Calculated properties

When Ba3AlO in Pm-3m is calculated with r2SCAN, the unit-cell volume is 163.9 Å³ and the number of atoms in the cell is 5.
When Sr6AlGaN6 in P-6 is calculated with r2SCAN, the conventional cell volume (14 atoms) is 268.5 Å³.
We ran r2SCAN on hexagonal Laves phase LuOs2 and found that its unit-cell volume is 207.8 Å³ and its number of atoms in the cell is 12.
When ZnSnO3 in Amm2 is calculated with r2SCAN, the unit cell volume is 165.9 Å³, the number of formula units Z is 2 and the volume per atom is 16.59 Å³.
We ran MS2 on cubic perovskite CsGeCl3 and found that its cell volume (Z = 1) is 145.9 Å³.
We ran r²SCAN+rVV10 on Ba2Ca4Bi3F2 in I4/mmm and found that its conventional cell volume (Z = 2) is 647.9 Å³ and its volume per atom is 29.45 Å³.
We ran PBEsol on Hg3ZnSe3Te in Pm and found that its unit cell volume is 227.9 Å³ and its number of formula units Z is 1.
When Ti2Cu2Si2AsP in P4mm is calculated with HSE06, the volume of the conventional unit cell (8 atoms) is 112.1 Å³.